Computed values

When Na2ZnSn5 (space group Cc) is calculated with r2SCAN, the magnetic moment is 0.00 μB/formula unit.
We ran r2SCAN+rVV10 on Li3Y2P3 (space group R-3m, #166) and found that its total magnetic moment is 0.00 μB/formula unit.